At the hybrid DFT (HSE06) level, Ca2PdPtH6 (space group Fm-3m) shows a theoretical VBM–CBM gap of 0.00 eV.

According to hybrid DFT (HSE06), BaCdPt2Al (space group I-4m2) has a theoretical VBM–CBM gap of 0.00 eV.

According to hybrid DFT (HSE06), rhombohedral AlMo3Zr2 (space group No. 166) (fixed Zr2V3Al cell) has a theoretical VBM–CBM gap of 0.00 eV.

According to WC, the (100) surface of FeRh2Ge (space group I4/mmm) (7.9 Å film) has a theoretical VBM–CBM gap of 0.00 eV.

At the r2SCAN+rVV10 level, PuI4 (space group P-1) shows a theoretical VBM–CBM gap of 0.32 eV.

According to AM05, rhombohedral Al3MoY2 (space group No. 166) has a theoretical VBM–CBM gap of 0.00 eV.

According to DFT (r2SCAN), rhombohedral IrMg3O6 (space group No. 148) has a theoretical VBM–CBM gap of 0.79 eV.

At the evGW0@r2SCAN level, rhombohedral ZrCaN2 (space group No. 166) shows a theoretical VBM–CBM gap of 1.26 eV.

At the DFT (r2SCAN) level, Nb5Fe4Si4 (space group I4/m) shows a theoretical VBM–CBM gap of 0.00 eV.

At the DFT (r2SCAN) level, monoclinic BiSb3Te3S3 (space group No. 6) shows a theoretical VBM–CBM gap of 0.57 eV.

At the hybrid DFT (HSE06) level, tetragonal CuIrY2C (space group No. 123) shows a theoretical VBM–CBM gap of 0.00 eV.

At the hybrid DFT (HSE06) level, hexagonal Gd2Cs3I9 (space group No. 194) shows a theoretical VBM–CBM gap of 3.41 eV.

At the DFT (r2SCAN) level, CuVO3 (space group Pnma) shows a theoretical VBM–CBM gap of 0.73 eV.

According to hybrid DFT (HSE06), orthorhombic Tl3AsSe4 (space group No. 62) has a theoretical VBM–CBM gap of 1.55 eV.

At the r2SCAN+U level, monoclinic NbNiFrO2F4 (space group No. 5) shows a theoretical VBM–CBM gap of 3.59 eV.

At the hybrid DFT (HSE06) level, tetragonal TaRhCrO6 (space group No. 102) shows a theoretical VBM–CBM gap of 0.75 eV.